According to Meep, on r²SCAN, Hf2AlC MAX phase (P63/mmc) (gap: HSE06) has a mask ΔBF between two pitches of 6.6 nm and a dense L/S contrast of the mask of 95.6 %.